Computed values

formula  space group  functional  result
Au2Pd4Hf  P1  r2SCAN meta-GGA  ⟨V_Bader⟩(Hf) 12.3 Å³; ⟨V_Bader⟩(Pd) 16.2 Å³; ⟨V_Bader⟩(Au) 18.2 Å³
NaY(SeO3)2  Pna21  r2SCAN meta-GGA  ⟨V_Bader⟩(Na) 9.4 Å³; ⟨V_Bader⟩(Y) 12.5 Å³; ⟨V_Bader⟩(Se) 14.9 Å³; ⟨V_Bader⟩(O) 15.9 Å³
CuPd2Mg6  P-3m1  r2SCAN meta-GGA  ⟨V_Bader⟩(Mg) 7.0 Å³; ⟨V_Bader⟩(Pd) 44.0 Å³; ⟨V_Bader⟩(Cu) 26.2 Å³
Ag3SrO4  Pm-3n  r2SCAN meta-GGA  ⟨V_Bader⟩(Ag) 16.1 Å³; ⟨V_Bader⟩(Sr) 15.3 Å³; ⟨V_Bader⟩(O) 11.9 Å³
NaOH·4H2O  P212121  r2SCAN+rVV10  ⟨V_Bader⟩(Na) 8.1 Å³; ⟨V_Bader⟩(O) 18.9 Å³; ⟨V_Bader⟩(H) 2.0 Å³
ZrW2O8 (zirconium tungstate)  P-3m1  r2SCAN+rVV10  ⟨V_Bader⟩(Zr) 10.1 Å³; ⟨V_Bader⟩(W) 11.3 Å³; ⟨V_Bader⟩(O) 16.7 Å³
Au2SrP4  Fddd  r2SCAN meta-GGA  ⟨V_Bader⟩(Sr) 19.9 Å³; ⟨V_Bader⟩(Au) 27.1 Å³; ⟨V_Bader⟩(P) 20.5 Å³
AuNi2Ta  I-4m2  r2SCAN meta-GGA  ⟨V_Bader⟩(Ta) 12.9 Å³; ⟨V_Bader⟩(Ni) 11.9 Å³; ⟨V_Bader⟩(Au) 18.2 Å³
HgGeS3  P-1  r2SCAN+rVV10  ⟨V_Bader⟩(Hg) 25.1 Å³; ⟨V_Bader⟩(Ge) 12.6 Å³; ⟨V_Bader⟩(S) 27.1 Å³
IrAgLiF6  C2/c  r2SCAN meta-GGA  ⟨V_Bader⟩(Li) 3.0 Å³; ⟨V_Bader⟩(Ag) 19.5 Å³; ⟨V_Bader⟩(Ir) 12.5 Å³; ⟨V_Bader⟩(F) 14.4 Å³
Al2TlRbBr8  R-3  r2SCAN+rVV10  ⟨V_Bader⟩(Rb) 30.8 Å³; ⟨V_Bader⟩(Tl) 33.8 Å³; ⟨V_Bader⟩(Al) 5.3 Å³; ⟨V_Bader⟩(Br) 41.5 Å³
Al2AuTi5  I4/mmm  r2SCAN meta-GGA  ⟨V_Bader⟩(Ti) 13.1 Å³; ⟨V_Bader⟩(Au) 27.6 Å³; ⟨V_Bader⟩(Al) 19.7 Å³